BaMgPt (space group Pnma)
functional: r²SCAN
magnetic moment per formula unit: 0.00 μB

triclinic Hg7Zn8SnS16 (space group P1)
functional: r2SCANh
total spin moment per formula unit: 0.00 μB

Ti2Ni5Pt (space group Cmcm)
functional: PBEsol
net magnetic moment: 0.00 μB/formula unit

monoclinic Sc2ZrTe4 (space group C2/m)
functional: r²SCAN
total magnetic moment per formula unit: 0.00 μB

tetragonal NdCu2Si2 (space group I4/mmm)
functional: r²SCAN
remark: 4f moments left out
magnetic moment per formula unit: 0.00 μB

tetragonal MnGa2 (space group P4/mmm)
functional: r2SCAN+SOC
remark: other calculations of this phase find no net moment
total magnetic moment: 2.09 μB per formula unit

CaO2 (space group C2/c)
functional: r2SCAN0
total spin moment: 0.00 μB/formula unit

hexagonal MnSe (manganese monoselenide) (space group P63/mmc)
functional: PBEsol+SOC
remark: not the ground state
total magnetic moment per formula unit: 3.84 μB

GeTaSe4 (space group P-6m2)
functional: r2SCAN+rVV10
remark: the magnetic order is undecided
magnetic moment: 0.00 μB/formula unit

tetragonal FeTlAl (space group I4mm)
functional: PBEsol+SOC
remark: another spin order may be lower
net magnetic moment: 1.20 μB per formula unit

rhombohedral Sr24TaNb15O64 (space group R3m)
functional: r²SCAN
total magnetic moment per formula unit: 0.00 μB

Heusler MnCo2Si
functional: LDA
magnetic moment: 5.00 μB per formula unit

monoclinic Bi8RuSb3S16Br4 (space group C2/m)
functional: r2SCAN+rVV10
total magnetic moment: 0.00 μB per formula unit

rhombohedral NiSnBr6 (space group R3)
functional: rev-vdW-DF2
remark: another spin order may be lower
total magnetic moment: 2.0 μB/formula unit

orthorhombic AgFeSnSe4 (space group Imma)
functional: PBEsol
remark: another spin order may be lower
net magnetic moment: 0.95 μB/formula unit

AcCu3 (space group Immm)
functional: r2SCAN+rVV10
total magnetization per formula unit: 0.00 Bohr magnetons

RbErBeCl6 (space group P3)
functional: r2SCAN+rVV10
remark: 4f moments left out
net moment per formula unit: 0.00 μB

VGa4 (space group Im-3m)
functional: PBEsol
magnetic moment per formula unit: 0.44 μB

orthorhombic CaGaO(BO3) (space group Ccc2)
functional: r²SCAN
magnetic moment: 0.00 μB per formula unit

tetragonal Ag2FeGeS4 (space group I-4)
functional: r²SCAN
net moment: 0.00 μB/formula unit

orthorhombic FeAu3 (space group Pmmn)
functional: r²SCAN
remark: another spin order may be lower
total magnetic moment: 3.49 μB per formula unit

tetragonal Co2FeSi (space group P4/mmm)
functional: BEEF-vdW
total spin moment per formula unit: 4.38 μB

MgZn2S3 (space group Cmc21)
functional: r²SCAN
total magnetic moment per formula unit: 0.00 μB

zinc orthosilicate phase IV
functional: HSE06
magnetic moment: 0.00 μB per formula unit

tetragonal KTi2TaO6 (space group P4mm)
functional: HSE03
remark: not the ground state
total spin moment: 1.88 μB/formula unit

orthorhombic LaCrSi2 (space group Cmcm)
functional: HSE06
remark: not the ground state
net moment per formula unit: 3.17 μB

rhombohedral MgHf2Rh4Sn (space group R-3m)
functional: r²SCAN
total magnetic moment: 0.92 μB/formula unit

tetragonal ZnBeO2 (space group I-42d)
functional: r²SCAN
net moment: 0.00 μB/formula unit

monoclinic Ba6AsP2O (space group P21/c)
functional: r2SCAN+rVV10
magnetic moment: 0.99 μB per formula unit

KBCl4 (space group Cmc21)
functional: PBE
total magnetic moment: 0.00 μB/formula unit

rhombohedral CuCl2 (copper dichloride) (space group R-3m)
functional: LDA
magnetic moment: 0.00 μB per formula unit

tetragonal LaCo9Si4 (space group I4/mcm)
functional: r²SCAN
total magnetic moment: 10.15 μB per formula unit